Computed values

MACE-MPA-0 (machine-learned potential) predicts that monoclinic lead magnesium tin selenide Pb2MgSnSe4 in P2/m (with the lattice vectors of Pb2CdSnSe4) has a softest optical mode frequency at q = 0 (negative if unstable) of 24.77 1/cm. PET-MAD-S 1.6 (machine-learned potential) predicts that CdZn5S5Se in P3m1 has a softest optical mode frequency at q = 0 (negative if unstable) of 32.27 1/cm, a lattice thermal conductivity at room temperature, averaged over x, y and z of 9.095 W/m·K, a basal-plane (⊥ c) lattice thermal conductivity at room temperature of 10.01 W/m·K, a κL along the c axis at room temperature of 7.270 W/m·K and a Tr(κL)/3 at room temperature with zero isotopic mass variance of 9.511 W/m·K. SevenNet-0 (machine-learned potential) gives Ba2TiTaO6 in Fm-3m a softest optical mode frequency at q = 0 (negative if unstable) of 108.0 1/cm. HISS+SOC predicts that tetragonal intermetallic Ti2Ir in I4/mmm has a softest optical mode frequency at q = 0 (negative if unstable) of 187.6 1/cm. r2SCAN predicts that ZnTe in P42/mnm has a softest optical mode frequency at q = 0 (negative if unstable) of 12.72 1/cm. r2SCAN predicts that tetragonal intermetallic Pt4Pb in I4/m has a softest optical mode frequency at q = 0 (negative if unstable) of 68.86 1/cm. r2SCAN gives SrCa3Ge2O8 in Pm (on the lattice of SrCa3Sn2O8) a softest optical mode frequency at q = 0 (negative if unstable) of -194.2 1/cm. PET-MAD-S 1.6 (machine-learned potential) gives Lu2ScInN4 in P4/mmm a softest optical mode frequency at q = 0 (negative if unstable) of 123.0 1/cm. r2SCAN gives In4AlN5 in Imm2 (+2.4% uniaxial strain along [010]) a softest optical mode frequency at q = 0 (negative if unstable) of 84.71 1/cm. MACE-MPA-0 (machine-learned potential) predicts that tetragonal intermetallic PtCu2In in P4/mmm has a softest optical mode frequency at q = 0 (negative if unstable) of 83.12 1/cm. PET-MAD-S 1.6+D3(BJ) (machine-learned potential) predicts that rhombohedral ordered In0.75Ga0.25Te0.5Se0.5 in R3m has a softest optical mode frequency at q = 0 (negative if unstable) of 19.03 1/cm. r2SCAN predicts that CuAl2-type NiTa2 in I4/mcm (+3% biaxial strain in (001), no Poisson relaxation) has a softest optical mode frequency at q = 0 (negative if unstable) of 67.43 1/cm. BLYP predicts that HfSeH2 in R3m has a softest optical mode frequency at q = 0 (negative if unstable) of 152.3 1/cm. PBEsol predicts that hexagonal yttrium zinc phosphide YZn3P3 in P6_3/mmc has a softest optical mode frequency at q = 0 (negative if unstable) of -33.40 1/cm. rigid-ion Morse (force field) predicts that tetragonal ordered Sr0.5Ca0.5O in P4/mmm (pressure: 6 GPa) has a softest optical mode frequency at q = 0 (negative if unstable) of 121.8 1/cm. r2SCAN gives monoclinic thallium barium tin telluride Tl2BaSn2Te4 in C2/m a softest optical mode frequency at q = 0 (negative if unstable) of 18.67 1/cm. EAM (force field) predicts that orthorhombic intermetallic TaPt in Pmma (remark: doubtful: it relaxed to a cell whose proportions differ from the given one's by over 8%) has a softest optical mode frequency at q = 0 (negative if unstable) of -69.56 1/cm. HSE06 predicts that TaNi2Sn in Fm-3m has a softest optical mode frequency at q = 0 (negative if unstable) of 140.5 1/cm. PET-OMat-S (machine-learned potential) predicts that orthorhombic intermetallic CoAu2CuSn2 in Immm (-1.5% uniaxial deformation along [100]) (remark: not the ground state) has a softest optical mode frequency at q = 0 (negative if unstable) of 49.07 1/cm. HSE06 predicts that Na2HfSO6 in R-3 has a softest optical mode frequency at q = 0 (negative if unstable) of 52.22 1/cm. r2SCAN gives orthorhombic dihafnium nitride in Pnnm a softest optical mode frequency at q = 0 (negative if unstable) of 69.36 1/cm. HSE06 predicts that tetragonal intermetallic AgNiZn2 in P4/mmm has a softest optical mode frequency at q = 0 (negative if unstable) of 112.2 1/cm. LDA gives galena (PbS) in Fm-3m (+1% uniaxial strain along [110], other dimensions held) a softest optical mode frequency at q = 0 (negative if unstable) of 66.70 1/cm. SevenNet-l3i5 (machine-learned potential) predicts that cubic intermetallic TiCo4Pt in F-43m has a softest optical mode frequency at q = 0 (negative if unstable) of -89.61 1/cm. SevenNet-0 (machine-learned potential) gives tetragonal intermetallic Ni2PdAl in P4/mmm a softest optical mode frequency at q = 0 (negative if unstable) of 116.0 1/cm. PBEsol gives trigonal barium zinc fluoride Ba2ZnF6 in P-3m1 (uniaxial [0001] strain of +1.5%, laterally clamped) a softest optical mode frequency at q = 0 (negative if unstable) of -68.49 1/cm, an orientationally averaged electronic relative permittivity εr,∞ of 2.756, a polarization-averaged long-wavelength refractive index of 1.660 and a refractive index difference ne − no of -0.003. r2SCAN predicts that Cd2Zn4SeS5 in P1 (+3% uniaxial strain along [001], other dimensions held) has a softest optical mode frequency at q = 0 (negative if unstable) of 53.35 1/cm, an orientationally averaged electronic relative permittivity εr,∞ of 5.666 and a polarization-averaged long-wavelength refractive index of 2.380. r2SCAN gives trigonal Al3BN2P2 in P3m1 a softest optical mode frequency at q = 0 (negative if unstable) of 98.14 1/cm. r2SCAN predicts that tetragonal lutetium cobalt germanide LuCo2Ge2 in I4/mmm (+1.5% uniaxial deformation along [001]) has a softest optical mode frequency at q = 0 (negative if unstable) of 101.5 1/cm. SevenNet-0 (machine-learned potential) gives Ca2AgIn in Fm-3m a softest optical mode frequency at q = 0 (negative if unstable) of 52.34 1/cm. PET-MAD-S 1.6 (machine-learned potential) predicts that Li3NbTe4 in P-43m has a softest optical mode frequency at q = 0 (negative if unstable) of 34.32 1/cm. LDA gives hexagonal BrHIY in P6_3mc a softest optical mode frequency at q = 0 (negative if unstable) of 23.27 1/cm.